monoclinic Zr$_2$Nb$_2$WRe in C2/m, No. 12 was studied in DFT (r2SCAN), where its cell volume V equals 228.3 Å³ and its number of formula units Z equals 2.
rhombohedral LiBe$_4$P$_3$ in R$\bar{3}$m, No. 166 was studied in DFT (r2SCAN), where its cell volume V (hexagonal axes) equals 320.2 Å³, its number of formula units Z equals 3 and its volume per atom equals 13.34 Å³.